Be1 S2 Zn1 (space group Pmn21), electrons; HSE06 + spin-orbit coupling; max. power factor/τ (T = 300 K) 6.5 ×10¹⁰ W/(m K² s); max. power factor/τ (T = 600 K) 21 ×10¹⁰ W/(m K² s); max. power factor/τ (T = 900 K) 41 ×10¹⁰ W/(m K² s)